Computed values

Calculations on CsVO3 [Pbcm, orthorhombic] with r2SCAN yield an isochoric specific heat at 298 K of 0.415 J/(g K).
With r²SCAN+U, we obtain for Hg2Mn3O8 [C2/m] an isochoric specific heat at 298 K of 0.350 J/(g K).
Calculations on LiNO3 [R-3c, rhombohedral] with r2SCAN yield an isochoric specific heat at 298 K of 1.14 J/(g K).
Calculations on defect chalcopyrite HgGa2Se4 with r²SCAN+rVV10 yield an isochoric specific heat at 298 K of 0.253 J/(g K).